DFT results

Cu6SnWS8 (F-43m) / r2SCAN+SOC / cell volume V: 1261 Å³ / number of formula units Z: 4
YF3 (Pm-3m) / r2SCAN / cell volume V (Z = 1): 82.44 Å³
Ti2Mn2RhIrGe2 (P-4m2) / r2SCAN / cell volume V: 105.6 Å³ / number of atoms in the cell: 8
Hg2Zn5STe6 (R3m) / PBEsol / cell volume V (hexagonal axes, Z = 3): 1193 Å³
AgIn2NiBiSb (C2) / r2SCAN+rVV10 / cell volume V (12 atoms): 258.8 Å³ / volume per atom: 21.57 Å³
Ge2SSe (Pmn21) / r2SCAN+rVV10 / cell volume V: 178.7 Å³ / number of formula units Z: 2
UGe3 (Pm-3m) / PBEsol / cell volume V: 70.98 Å³ / number of atoms in the cell: 4
Cr2Pd4Pt3 (C2/m) / r2SCAN / cell volume V (18 atoms): 266.2 Å³
Ba2YAlO5 (Imma) / r2SCAN / cell volume V: 581.0 Å³ / number of atoms in the cell: 36 / volume per atom: 16.14 Å³
Sc2Mn12Si7 (P-6) / r2SCAN / cell volume V (Z = 1): 296.1 Å³ / volume per atom: 14.10 Å³
YbVO4 (I41/amd) / revPBE+D3 / cell volume V: 315.4 Å³ / number of atoms in the cell: 24
YSeS (Cm) / PBEsol / cell volume V (12 atoms): 286.5 Å³
V6PdPt (Pm-3) / r2SCAN / cell volume V (Z = 1): 110.3 Å³
LuMn6Al6 (Imm2) / r2SCAN / cell volume V: 398.3 Å³ / number of formula units Z: 2 / volume per atom: 15.32 Å³
LiBa2TiO6 (Fm-3m) / MACE-MPA-0 (machine-learned potential) / cell volume V: 552.6 Å³ / number of formula units Z: 4
TmFe2O4 (R-3m) / r2SCAN / cell volume V (hexagonal axes): 253.1 Å³ / number of atoms in the cell: 21